Computed values

r2SCAN+rVV10 shifted to the HSE06 gap gives AsF₃ (Pna2₁) a n_∞ of 1.57, an ε_∞ of 2.47, a n(589 nm) of 1.59, a long-wavelength Δn of 0.035, a Δn at 589 nm of 0.040 and a V-number of 48.
r2SCAN+rVV10 shifted to the HSE06 gap gives K₂InCl₃ (Pmmn) a n_∞ of 1.81, an ε_∞ of 3.27, a n(589 nm) of 1.87, a long-wavelength Δn of 0.049, a Δn at 589 nm of 0.072 and a V-number of 16.
r2SCAN shifted to the HSE06 gap gives CsAcTiO4 (P21/m) a n_∞ of 1.79, an ε_∞ of 3.19, a n(589 nm) of 1.82, a long-wavelength Δn of 0.085, a Δn at 589 nm of 0.091 and a V-number of 39.
r2SCAN+U shifted to the HSE06 gap gives Li₂Fe(CO₃)₂ (P2₁/c) a n_∞ of 1.54, an ε_∞ of 2.37, a n(589 nm) of 1.56, a long-wavelength Δn of 0.096, a Δn at 589 nm of 0.101 and a V-number of 48.
r2SCAN+rVV10 shifted to the HSE06 gap gives NbOTe₄Cl₄ (P1̄) a n_∞ of 2.82, an ε_∞ of 7.95, a n(589 nm) of 3.33, a long-wavelength Δn of 0.428, a Δn at 589 nm of 0.716 and an optical absorption edge at 1 μm⁻¹ (direct transitions only) of 1.25 eV.
r2SCAN shifted to the HSE06 gap with spin–orbit coupling predicts that Rb₄US₅ (I4/m) has a n_∞ of 2.00, an ε_∞ of 3.99, a n(589 nm) of 2.49, a long-wavelength Δn of 0.083, a Δn at 589 nm of 0.993 and an optical absorption edge at 1 μm⁻¹ (direct transitions only) of 2.03 eV.
r2SCAN shifted to the HSE06 gap with spin–orbit coupling predicts that Tl₂BiAuBr₆ (P1) has a n_∞ of 2.30, an ε_∞ of 5.30, a n(589 nm) of 2.49, a long-wavelength Δn of 0.130, a Δn at 589 nm of 0.157 and a V-number of 7.5.
r2SCAN shifted to the HSE06 gap predicts that LuB₆O₉(OH)₃ (R3c) has a n_∞ of 1.60, an ε_∞ of 2.55, a n(589 nm) of 1.61, a long-wavelength Δn of 0.028, a Δn at 589 nm of 0.029 and a V-number of 87.
r2SCAN+rVV10 shifted to the HSE06 gap predicts that ordered Ba₀.₅Ca₀.₅Te (Pmmn) has a n_∞ of 2.39, an ε_∞ of 5.72, a n(589 nm) of 2.60, a long-wavelength Δn of 0.017, a Δn at 589 nm of 0.036 and an optical absorption edge at 1 μm⁻¹ (direct transitions only) of 2.79 eV.
r2SCAN+rVV10 shifted to the HSE06 gap gives K₂Pb₃Cl₈ (C2/m) a n_∞ of 1.81, an ε_∞ of 3.28, a n(589 nm) of 1.86, a long-wavelength Δn of 0.021, a Δn at 589 nm of 0.024 and a V-number of 24.
r2SCAN+rVV10 shifted to the HSE06 gap gives C17H14CuN5S (P-1) a n_∞ of 1.83, an ε_∞ of 3.35, a n(589 nm) of 1.89, a long-wavelength Δn of 0.185, a Δn at 589 nm of 0.209 and a V-number of 18.
r2SCAN+rVV10 shifted to the HSE06 gap gives Ag₂In₂Se₃S (C2) a n_∞ of 2.68, an ε_∞ of 7.16, a n(589 nm) of 2.87, a long-wavelength Δn of 0.037, a Δn at 589 nm of 0.157 and an optical absorption edge at 1 μm⁻¹ (direct transitions only) of 1.29 eV.
r2SCAN shifted to the HSE06 gap gives Rb₄BiPu₃O₁₂ (I4/mmm) a n_∞ of 2.37, an ε_∞ of 5.62, a n(589 nm) of 2.86, a long-wavelength Δn of 0.117, a Δn at 589 nm of 0.048 and an optical absorption edge at 1 μm⁻¹ (direct transitions only) of 2.07 eV.
r2SCAN+rVV10 shifted to the HSE06 gap predicts that Pb₄CdTe₅ (I4/mmm) has a n_∞ of 4.57, an ε_∞ of 20.9, a n(589 nm) of 6.73, a long-wavelength Δn of 0.092, a Δn at 589 nm of 0.311 and an optical absorption edge at 1 μm⁻¹ (direct transitions only) of 1.39 eV.
r2SCAN+rVV10 shifted to the HSE06 gap gives CsBeVSe₃ (Cmcm) a n_∞ of 2.62, an ε_∞ of 6.85, a n(589 nm) of 2.38, a long-wavelength Δn of 0.619, a Δn at 589 nm of 0.676 and an optical absorption edge at 1 μm⁻¹ (direct transitions only) of 1.35 eV.
r2SCAN shifted to the HSE06 gap gives Pb₂BrF₃ (C2/m) a n_∞ of 1.99, an ε_∞ of 3.95, a n(589 nm) of 2.05, a long-wavelength Δn of 0.080, a Δn at 589 nm of 0.091 and a V-number of 24.
r2SCAN+rVV10 shifted to the HSE06 gap gives Cu3Zn(OH)6Cl2 (P-3m1) a n_∞ of 1.76, an ε_∞ of 3.09, a n(589 nm) of 1.79, a long-wavelength Δn of 0.013, a Δn at 589 nm of 0.022 and a V-number of 35.
r2SCAN+rVV10 shifted to the HSE06 gap predicts that TcH₃C₂O₂Cl₂ (P1̄) has a n_∞ of 2.05, an ε_∞ of 4.20, a n(589 nm) of 2.16, a long-wavelength Δn of 0.436, a Δn at 589 nm of 0.559 and a V-number of 10.
r2SCAN+rVV10 shifted to the HSE06 gap gives BaHI (P4/nmm) a n_∞ of 2.05, an ε_∞ of 4.22, a n(589 nm) of 2.12, a long-wavelength Δn of 0.001, a Δn at 589 nm of 0.003 and a V-number of 22.
r2SCAN+rVV10 shifted to the HSE06 gap gives FrNa₂BS₃ (Pmmn) a n_∞ of 1.94, an ε_∞ of 3.75, a n(589 nm) of 2.00, a long-wavelength Δn of 0.185, a Δn at 589 nm of 0.217 and a V-number of 21.
r2SCAN+U shifted to the HSE06 gap gives Mg₃V₂Si₄O₁₄ (C2/c) a n_∞ of 1.73, an ε_∞ of 3.00, a n(589 nm) of 1.77, a long-wavelength Δn of 0.101, a Δn at 589 nm of 0.152 and a V-number of 18.
r2SCAN+rVV10 shifted to the HSE06 gap gives C₂O₅F₂ (P4₁2₁2) a n_∞ of 1.51, an ε_∞ of 2.29, a n(589 nm) of 1.52, a long-wavelength Δn of 0.018, a Δn at 589 nm of 0.018 and a V-number of 75.
r2SCAN+U shifted to the HSE06 gap predicts that Mg4MnO5 (C2/m) has a n_∞ of 1.77, an ε_∞ of 3.13, a n(589 nm) of 1.79, a long-wavelength Δn of 0.003, a Δn at 589 nm of 0.004 and a V-number of 51.
r2SCAN shifted to the HSE06 gap predicts that Ca₂SiO₄ (C2/c) has a n_∞ of 1.70, an ε_∞ of 2.90, a n(589 nm) of 1.72, a long-wavelength Δn of 0.018, a Δn at 589 nm of 0.019 and a V-number of 57. Measurements on Ca2SiO4 (larnite) find a refractive index of 1.715 (at 589 nm, single tabulated value). Measurements on Ca2SiO4 (β, P21/c) find a size of the birefringence of 0.016.
r2SCAN+rVV10 shifted to the HSE06 gap gives CsTlZn2Cl8 (R-3) a n_∞ of 1.88, an ε_∞ of 3.53, a n(589 nm) of 1.96, a long-wavelength Δn of 0.014, a Δn at 589 nm of 0.029 and an optical absorption edge at 1 μm⁻¹ (direct transitions only) of 2.66 eV.
r2SCAN+U shifted to the HSE06 gap predicts that Sr₇Mn₄O₁₃ (P2₁/c) has a n_∞ of 2.00, an ε_∞ of 3.99, a n(589 nm) of 2.05, a long-wavelength Δn of 0.102, a Δn at 589 nm of 0.109 and a V-number of 23.
r2SCAN shifted to the HSE06 gap gives NaYIn₄S₈ (R3m) a n_∞ of 2.46, an ε_∞ of 6.03, a n(589 nm) of 2.68, a long-wavelength Δn of 0.024, a Δn at 589 nm of 0.024 and an optical absorption edge at 1 μm⁻¹ (direct transitions only) of 1.84 eV.
r2SCAN+rVV10 shifted to the HSE06 gap gives NaTlCeCl₆ (P3̄1c) a n_∞ of 1.88, an ε_∞ of 3.52, a n(589 nm) of 2.06, a long-wavelength Δn of 0.001, a Δn at 589 nm of 0.043 and an optical absorption edge at 1 μm⁻¹ (direct transitions only) of 2.26 eV.
r2SCAN shifted to the HSE06 gap predicts that BaSr4Cu2N4 (P4/ncc) has a n_∞ of 2.73, an ε_∞ of 7.46, a n(589 nm) of 3.02, a long-wavelength Δn of 0.082, a Δn at 589 nm of 1.192 and an optical absorption edge at 1 μm⁻¹ (direct transitions only) of 0.81 eV.
r2SCAN+U shifted to the HSE06 gap predicts that AgFeF₅ (C2/c) has a n_∞ of 1.75, an ε_∞ of 3.05, a n(589 nm) of 1.86, a long-wavelength Δn of 0.290, a Δn at 589 nm of 0.395 and a V-number of 6.2.
r2SCAN+U+rVV10 shifted to the HSE06 gap gives MnH10C8O12 (P-1) a n_∞ of 1.77, an ε_∞ of 3.14, a n(589 nm) of 1.83, a long-wavelength Δn of 0.468, a Δn at 589 nm of 0.530 and a V-number of 19.
r2SCAN shifted to the HSE06 gap gives Hg₂Ta₂F₁₁ (C2/c) a n_∞ of 2.27, an ε_∞ of 5.15, a long-wavelength Δn of 1.478, a Δn at 589 nm of 0.699, an optical absorption edge at 1 μm⁻¹ (direct transitions only) of 1.48 eV and a calculated offset of the absorption onset above the band gap of 0.00 eV.